## Cd<sub>3</sub>Zn<sub>2</sub>Se<sub>2</sub>Te<sub>3</sub> [Imm2], (100) surface, slab thickness = 6.5 Å
PET-OMat-S (machine-learned potential) results
surface energy per unit area: 0.22 J m-2

## TiGeSi [Cmcm], (021) surface
r2SCAN results
surface energy per unit area: 1.15 J m-2

## Ca<sub>2</sub>Sb<sub>2</sub>O<sub>7</sub> [Imma], (011) surface
r2SCAN+rVV10 results
remark: may be polar
surface energy per unit area: 1.85 J m-2

## ScRh<sub>2</sub>In [P6<sub>3</sub>/mmc], (10-16) surface
r2SCAN results
surface energy per unit area: 1.37 J m-2